Simulation summary

DFT (r2SCAN) gives tetragonal Ba2CaMg in P4/mmm a Vzz at the Ba nucleus of -0.27 ×10²¹ V/m², an asymmetry parameter η of the Ba EFG tensor of 0.00, a Ba quadrupolar coupling constant CQ (absolute value) of 1.52 MHz, a Ba NQR frequency ν_NQR (highest line) of 0.758 MHz, a Vzz at the Ca nucleus of 0.38 ×10²¹ V/m² and an asymmetry parameter η of the Ca EFG tensor of 0.00.
DFT (r2SCAN) predicts that orthorhombic NbNiGe in Pnma has a S11 at 0 K of 4.63 1/TPa, a S22 at 0 K of 7.16 1/TPa, a S33 at 0 K of 5.29 1/TPa, a S12 at 0 K of -2.63 1/TPa, a S13 at 0 K of -0.15 1/TPa and a S23 at 0 K of -3.25 1/TPa.
DFT (r2SCAN) gives orthorhombic BaNdGaO4 in P212121 an average atomic basin volume of barium from Bader analysis of 22.8 Å³, an average atomic basin volume of neodymium from Bader analysis of 16.1 Å³, an average atomic basin volume of gallium from Bader analysis of 8.4 Å³ and an average atomic basin volume of oxygen from Bader analysis of 14.1 Å³.
DFT (r2SCAN) gives hexagonal BaPd6Sn4 in P-6m2 a width of the hyperbolic region of 0.00 eV and a ⟨ε2^inter⟩ (800–2500 nm) of 42.
DFT (r2SCAN) gives monoclinic Sr3BiMnFeTa2O12 in Cc a volume per atom of 13.0 Å3/atom.
hybrid DFT (HSE06) predicts that orthorhombic Zn2AlSiPSe4 in C2221 has a calculated minimum direct energy gap of 2.72 eV and a calculated energy gap including spin-orbit interaction of 2.63 eV.
HSE06, corrected for spin-orbit coupling gives Heusler Ni2VSn in Fm-3m an E_f of -0.30 eV/atom.
hybrid DFT (HSE06) gives ScInSeS in R3m a high-frequency dielectric constant of 9.25, a RI of 3.04, a n_max − n_min of 0.091, a normal-incidence reflectivity from ε∞ of 0.255 and an electronic contribution to the polarizability of 17.1 Å³ per formula unit.
DD-RSH-CAM gives Se vacancy in K2ThSeS2 in C2/m (remark: further charges may be stable) an E(+2/+1) - E_VBM of 2.68 eV, an E_CBM - E(+2/+1) of 1.80 eV, an E(+1/0) - E_VBM of 3.57 eV and an E_CBM - E(+1/0) of 0.90 eV.
r²SCAN+rVV10 with HSE06 band edges predicts that N_S in orthorhombic ZrSnS3 in Pnma (site 4c at 0.01 0.25 0.89, in the growth that favours it most) has a formation energy with the Fermi level at midgap of 0.88 eV.
r²SCAN+SOC gives monoclinic Pt4MgGa5 in Cm an electronic density of states near the Fermi level (within about 0.4 eV) of 0.250 states/eV per atom.
r²SCAN+rVV10 gives D03 Fe3Si(111) on a rock-salt SrPo(100) substrate a shortest nearest-neighbour distance across the interface of 2.85 angstrom and an interface dipole barrier of 1.61 eV.
hybrid DFT (HSE06) predicts that Ca on Ge's site in CaGeO3 in I41/a (site 4b at 0 0.25 0.62) (remark: further charges may be stable) has an E(-1/-2) - E_VBM of 1.22 eV and an E_CBM - E(-1/-2) of 3.35 eV.
r²SCAN+rVV10 gives BaIn2P2 in R-3m an E_hull of 7 meV per atom, a cohesive energy (E_coh) of 3.69 eV/atom and a density of 5.13 g/cc.
DFT (r2SCAN) predicts that orthorhombic Ti4Co3Cu in Pmmm has a small-sphere absorption in water over the 400–700 nm range of 9.3 μm²/μm³ and a small-sphere absorption in water over the 700–1350 nm range of 6.9 μm²/μm³.
r²SCAN+U gives AgFeV2O7 in P-1 a total magnetic moment per atom of 0.00 μB per atom.
DFT (r2SCAN) gives Cu3Au7 in P4/mmm a total magnetic moment per atom of 0.00 μB per atom.
hybrid DFT (HSE06) gives F_N-Be_Ga in wurtzite gallium nitride in P63mc an Eb for p-type limit, EF = Ev (positive if bound) of 1.39 eV, an Eb for EF = Ev + Eg/2 (positive if bound) of 1.79 eV, an Eb for n-type limit, EF = Ec (positive if bound) of 1.01 eV and an Eb for neutral pair from neutral constituents (positive if bound) of 3.55 eV.
DFT (r2SCAN) gives monoclinic SrAg2RhF8 in P2/m a Js of 0.068 T and a spin polarization ratio at the Fermi level of -99 %.
r²SCAN+rVV10 predicts that orthorhombic trifluorosulfonium tetrafluoroborate ((SF3)(BF4)) in Pnma has a Vzz at the B nucleus of -0.179 ×10²¹ V/m², an asymmetry parameter η of the B EFG tensor of 0.28, a B quadrupolar coupling constant CQ (absolute value) of 0.176 MHz, a B NQR frequency ν_NQR (highest line) of 0.089 MHz, a Vzz at the S nucleus of -22.7 ×10²¹ V/m² and an asymmetry parameter η of the S EFG tensor of 0.01.
r²SCAN+rVV10 gives orthorhombic Na2SrCl4 in Cmcm a mean net atomic charge of Na from Bader analysis of 0.88 e, a mean net atomic charge of Sr from Bader analysis of 1.64 e and a mean net atomic charge of Cl from Bader analysis of -0.85 e.
r²SCAN+rVV10 gives triclinic C40H28CuN2O6 in P-1 a Js of 0.016 T.
r²SCAN+rVV10 predicts that amorphous Al2O3-GeO2-SiO2 (37.9 mol% Al2O3 and 6.9 mol% SiO2, balance GeO2) (remark: a learned potential made the glass; this method failed its lab check; its conductivities tend to be low) has a kAF (T = 300 K) of 0.988 W m-1 K-1 and a 300 K thermal diffusivity of 0.420 mm²/s.
AM05 predicts that SrAl2Te4 in P4/nbm has a volume per atom of 32.6 Å3/atom.